Sc2Ge (P4/nmm, No. 129) by r²SCAN → average QTAIM charge of Sc 1.15 e, average QTAIM charge of Ge -2.29 e
3C-silicon carbide, H(i)-V(C) by HSE (remark: the atom fills the vacancy) → net magnetic moment of the defect with charge +3 0 μ_B
ordered Cd0.5Hg0.25Mg0.25Te (Pmm2, No. 25) by r²SCAN → calculated minimum direct energy gap 1.053 eV
CuKP2O6 (C2/c, No. 15) by HSE → calculated smallest direct band-gap energy E_g,dir 4.63 eV, calculated fundamental gap including spin–orbit effects 4.59 eV